{"formula": "trigonal CaO8Zn7", "sg": "P3m1, trigonal", "case": "(11-20) face, a half layer of Zn4O2 termination above O", "xc": "r²SCAN", "mean of the two principal surface stresses (tension positive) [N/m]": 0.6}
{"formula": "monoclinic MgN6Sc5", "sg": "C2/m, monoclinic", "case": "(1 3 1) face, MgN6Sc5 termination above MgN6Sc5", "xc": "r²SCAN", "mean of the two principal surface stresses (tension positive) [N/m]": 3.4}
{"formula": "V2NiRh3", "sg": "Cmmm", "case": "(131) surface, ending in V2NiRh3 over V2NiRh3", "xc": "r²SCAN", "mean of the two principal surface stresses (tension positive) [N/m]": 1.8}
{"formula": "Y6Pt13Ga4", "sg": "Im-3m", "case": "(211) surface, ending in half a plane of Ga over Y", "xc": "r²SCAN", "mean of the two principal surface stresses (tension positive) [N/m]": 0.9}
{"formula": "orthorhombic SSn3Te2", "sg": "Immm, orthorhombic", "case": "(0 1 1) face, a half layer of Sn termination above Te, Sn and S", "xc": "r2SCAN+rVV10", "mean of the two principal surface stresses (tension positive) [N/m]": 0.7}
{"formula": "cubic AuCu4Er", "sg": "F-43m, cubic", "case": "(1 0 0) face, a half layer of Au termination above 2 Cu", "xc": "r²SCAN", "mean of the two principal surface stresses (tension positive) [N/m]": 0.8}
{"formula": "GdTl3", "sg": "Pm-3m", "case": "(110) surface, ending in half a plane of Tl over GdTl", "xc": "r²SCAN", "mean of the two principal surface stresses (tension positive) [N/m]": 1.0}
{"formula": "MgZn2-type DyOs2", "case": "(10-11) face, a half layer of Os termination above DyOs", "xc": "r²SCAN", "mean of the two principal surface stresses (tension positive) [N/m]": 2.9}
{"formula": "MoMnAs2", "sg": "Pmn21", "case": "(010) surface, ending in As over MoMn", "xc": "r²SCAN", "mean of the two principal surface stresses (tension positive) [N/m]": 1.1}
{"formula": "monoclinic F3In2", "sg": "C2/m, monoclinic", "case": "(1 0 0) face, In termination above F", "xc": "r²SCAN", "mean of the two principal surface stresses (tension positive) [N/m]": 0.2}
{"formula": "orthorhombic B4Ca2Ir5", "sg": "Fmmm, orthorhombic", "case": "(0 1 0) face, a half layer of Ca2Ir termination above 2 B", "xc": "r²SCAN", "mean of the two principal surface stresses (tension positive) [N/m]": 0.4}
{"formula": "monoclinic O7Sc5", "sg": "C2/m, monoclinic", "case": "(1 0 1) face, O termination above O and O", "xc": "r²SCAN", "mean of the two principal surface stresses (tension positive) [N/m]": 1.7}
{"formula": "tetragonal B4Ir4La", "sg": "P42/n, tetragonal", "case": "(1 1 0) face, a half layer of La termination above B", "xc": "r²SCAN", "mean of the two principal surface stresses (tension positive) [N/m]": 2.3}
{"formula": "cubic Ba2NaO6Os", "sg": "Fm-3m, cubic", "case": "(1 0 0) face, a half layer of Ba termination above O", "xc": "r²SCAN", "mean of the two principal surface stresses (tension positive) [N/m]": -0.6}